At the DFT (PBEsol) level, ScYSe2 [R-3m] shows a softest optical mode frequency at q = 0 (negative if unstable) of 84.17 cm-1, a phonon-limited basal-plane resistivity at 300 K of 38.46 μΩ·cm, a phonon-limited resistivity along the c axis at 300 K of 36.61 μΩ·cm, an electron-phonon coupling parameter of 0.828 and an electron mean free path (EMFP) at 300 K of 2.943 nm. At the DFT (r2SCAN) level, In3Au2Pd2 [Cmmm] shows an E_form of -0.35 eV atom⁻¹. According to r2SCAN with HSE06 band edges, a vacancy on the Cu sublattice in kesterite ZnCu2GeS4 (2c position, (x, y, z) = (0, 0.5, 0.25)) has a trap level Et − Ev (-1/0) of 0.07 eV and a trap depth Ec − Et (-1/0) of 1.83 eV. At the DFT (r2SCAN) level, GaAuO2 [R-3m] shows a Vzz(Ga) of 3.87 ×10²¹ V/m², an electric field gradient asymmetry η at the gallium nucleus of 0.00, a modulus of the gallium nuclear quadrupole coupling e²Qq/h of 16.0 MHz, a Ga NQR frequency ν_NQR (highest line) of 8.01 MHz, a Vzz(O) of 4.31 ×10²¹ V/m² and an electric field gradient asymmetry η at the oxygen nucleus of 0.00. According to r2SCAN+rVV10 with HSE06 band edges, an Al-for-Sc substitution in ScI3 [R-3] has a ZPL energy for hole capture by the -1 charge state of 2.67 eV, a relaxation energy for hole capture in charge state -1 of 0.19 eV, an avg. phonon energy (h⁺ capture at q = -1) of 19 meV, a HR factor S, lower limit (h⁺ capture, charge state -1) of 10.3, a ΔEb (classical, nonradiative hole capture, q = -1) of 7.88 eV and a PL band maximum ħω_max for radiative capture of a VBM hole in charge state -1 of 2.48 eV. According to rev-vdW-DF2, Co4Fe3Ge [P4/mmm] (under 4 GPa pressure) has a magnetic moment of 1.78 μ_B/atom. According to DFT (LDA), BiPt4Hf4Sb3 [Fmm2] has a near-Fermi-level density of states (DOS, window half-width ≈ 0.4 eV) of 0.624 states/eV per atom. According to r2SCAN with HSE06 band edges, Zn on the Si site in wurtzite-kesterite ZnAg2SiS4 (under the most favorable growth conditions for the defect) has a formation energy with the Fermi level at midgap of 1.12 eV.